Compound & Space group & Theory & Result \\
\hline
YHfP$_{2}$ & R-3m & r²SCAN & energy above hull (E$_{hull}$) 14 meV/atom; crystal binding energy relative to isolated atoms 5.95 eV/atom; total DOS at the Fermi energy 0.35 per eV per atom; Sommerfeld parameter γ from the bare DOS at E$_{F}$ 3.28 mJ/(mol K²); D$_{calc}$ 6.82 g cm⁻³; formation enthalpy with spin-orbit coupling -1.638 eV/atom \\
Mg$_{2}$Ge$_{2}$As$_{3}$P & C2 & PET-OMAD-S (machine-learned potential) & α$_{V}$/3 (300 K) 4.371 ×10⁻⁶ K⁻¹; average Grüneisen parameter at 300 K 0.474; isobaric heat capacity at 300 K 182.64 J/(mol K); third-law entropy at 298.15 K 252.88 J/(mol K) \\
Sr$_{3}$Si$_{5}$ & Cmcm & r²SCAN & energy above hull (E$_{hull}$) 32 meV/atom; crystal binding energy relative to isolated atoms 4.01 eV/atom; total DOS at the Fermi energy 0.39 per eV per atom; Sommerfeld parameter γ from the bare DOS at E$_{F}$ 7.36 mJ/(mol K²); D$_{calc}$ 3.42 g cm⁻³ \\
NiHf2S4 & Cm & r²SCAN & S$_{vib}$ at 50 K 18.2 J/(mol K); S$_{vib}$ at 100 K 60.2 J/(mol K); S$_{vib}$ at 200 K 140.0 J/(mol K); S$_{vib}$ at 298 K 199.5 J/(mol K); S$_{vib}$ at 600 K 315.0 J/(mol K); S$_{vib}$ at 1000 K 402.5 J/(mol K) \\
AuSn with Ni on 2 of 10 Au sites & - & r²SCAN & volume change on formation from the elements -1.22 %; formation energy relative to the pure elements -0.204 eV/atom; energy above competing phases 0.0041 eV/atom \\
HfRh$_{2}$Cu & P4/mmm & r²SCAN & energy above hull (E$_{hull}$) 0.0 meV/atom; crystal binding energy relative to isolated atoms 5.98 eV/atom; total DOS at the Fermi energy 0.79 per eV per atom; Sommerfeld parameter γ from the bare DOS at E$_{F}$ 7.48 mJ/(mol K²); D$_{calc}$ 12.75 g cm⁻³; formation enthalpy with spin-orbit coupling -0.693 eV/atom \\
YAu4Ga & P2/m & r²SCAN & energy above hull (E$_{hull}$) 105 meV/atom; crystal binding energy relative to isolated atoms 3.92 eV/atom; total DOS at the Fermi energy 0.35 per eV per atom; Sommerfeld parameter γ from the bare DOS at E$_{F}$ 4.92 mJ/(mol K²); D$_{calc}$ 13.42 g cm⁻³; formation enthalpy with spin-orbit coupling -0.478 eV/atom \\
Co$_{4}$PdNi & Amm2 & PBEsol+DMFT & Sommerfeld coefficient 104.10 mJ/(mol K²) \\
Hf$_{3}$Zr$_{3}$FeAl$_{2}$ & P-62m & r²SCAN & energy above hull (E$_{hull}$) 65 meV/atom; crystal binding energy relative to isolated atoms 5.58 eV/atom; total DOS at the Fermi energy 0.95 per eV per atom; Sommerfeld parameter γ from the bare DOS at E$_{F}$ 20.16 mJ/(mol K²); D$_{calc}$ 8.55 g cm⁻³; formation enthalpy with spin-orbit coupling -0.248 eV/atom \\
Sr$_{2}$Ag$_{5}$Al$_{5}$ & Pmmm & r2SCAN, harmonic, at constant volume & r2SCAN harmonic phonon heat capacity at 298 K 284 J/(mol K) \\
Ba3Ru2O9 & R-3c & r²SCAN & energy above hull (E$_{hull}$) 0.0 meV/atom; crystal binding energy relative to isolated atoms 5.20 eV/atom; total DOS at the Fermi energy 0.48 per eV per atom; Sommerfeld parameter γ from the bare DOS at E$_{F}$ 15.8 mJ/(mol K²); D$_{calc}$ 6.26 g cm⁻³ \\
Na$_{4}$CuPu$_{3}$S$_{8}$ & R-3m & r²SCAN & energy above hull (E$_{hull}$) 72 meV/atom; crystal binding energy relative to isolated atoms 4.18 eV/atom; total DOS at the Fermi energy 0.71 per eV per atom; Sommerfeld parameter γ from the bare DOS at E$_{F}$ 26.9 mJ/(mol K²); D$_{calc}$ 5.34 g cm⁻³; formation enthalpy with spin-orbit coupling -1.580 eV/atom \\